With rev-vdW-DF2, we obtain for In₂AlPBi₂ (I4̄m2, #119) a cell volume V of 394.4 Å³ and a number of atoms in the cell of 12.